Calculated properties

formula & space group & case & method & remark & result & expt. \\
\hline
Ba6IrBi2 & P21/c, #14 & - & r2SCAN+rVV10 & - & Ba 5p PDOS per atom integrated over occupied states 6.0; centre of gravity of the occupied Ba 5p states with respect to the Fermi energy -14.32 eV; Ir 5d PDOS per atom integrated over occupied states 8.9; centre of gravity of the occupied Ir 5d states with respect to the Fermi energy -2.19 eV; Bi 6s PDOS per atom integrated over occupied states 1.9; centre of gravity of the occupied Bi 6s states with respect to the Fermi energy -10.34 eV & - \\
In5P2AsSb2 & R3m, #160 & - & r2SCAN meta-GGA & - & lowest optical phonon frequency at Γ (imaginary shown as negative) 28.37 1/cm & - \\
Y4SnTe4 & C2/m, #12 & at 300 K & r2SCAN+rVV10 & metallic, and in good metals electrons carry most of the heat; the lattice part leaves out scattering by electrons, so may be too high & phononic part of the thermal conductivity for heat flow along the crystallographic a axis 3.5 W/(m K); b-axis lattice thermal conductivity 6.1 W/(m K); κL along c 3.9 W/(m K) & - \\
CaVGe3 & P63/mmc, #194 & - & r2SCAN meta-GGA & - & electronic density of states at the Fermi level N(EF) 0.38 per eV per atom & - \\
SrCl2·6H2O & P321, #150 & - & HSE06 hybrid DFT & - & optical dielectric constant 2.32; RI 1.52; birefringence 0.053; below-bandgap Fresnel reflectance 0.043; αe 15.8 Å³ per formula unit & refractive index = 1.5364 (at 589 nm) \\
TiCl3 & C2/m, #12 & - & r2SCAN+U+rVV10 & - & electron band mass 12.00 m₀ & - \\
Zr5Ge3 on CdSe(0001) & - & - & r2SCAN meta-GGA & - & interfacial energy -0.83 J/m² & - \\
NiO (100)/MnO2 (100) stack & - & - & r2SCAN+rVV10 & - & W_sep 1.52 J/m²; shortest interatomic distance across the interface 1.94 Å; interface dipole (ID) -2.58 eV & - \\
MgZn6Te7 & R3m, #160 & - & r2SCAN meta-GGA & - & E_form -0.6 eV/atom & - \\
B2NAs & C2, #5 & 2D sheet, 2 layers & rev-vdW-DF2 & - & energy of cleavage 0.3 J/m² & - \\
RbNaFeBr4 & P21, #4 & - & r2SCAN+U+rVV10 & - & E_form -1.4 eV/atom & - \\
U2IrC2 & I4/mmm, #139 & neutral hydrogen interstitial defect, 25-atom cell, from the pure elements & SevenNet-0 (machine-learned potential) & - & ΔEf -0.3 eV & - \\
YCo2SiAs & I4mm, #107 & on the lattice of YCo2SiP & HISS & - & calculated bandgap 0.0 eV & - \\
SrSi6N8 & Imm2 & Si vacancy, site 4d at 0 0.37 0.49 & r2SCAN with HSE06 band edges & - & emission linewidth at 300 K for electron capture by the -1 charge state 0.65 eV & - \\
Ba4Sb2F & I4/mmm & - & r2SCAN+rVV10 & - & N(EF) with SOC 0.73 per eV per atom & - \\
RuO2F & Pnna, #52 & at 300 K & r2SCAN meta-GGA & - & cubic anharmonic force as a percentage of the harmonic force at classical thermal displacements 17; four-phonon percentage of the total scattering rate of heat-carrying phonons 13; percentage contribution of tunneling to thermal conductivity 3 & - \\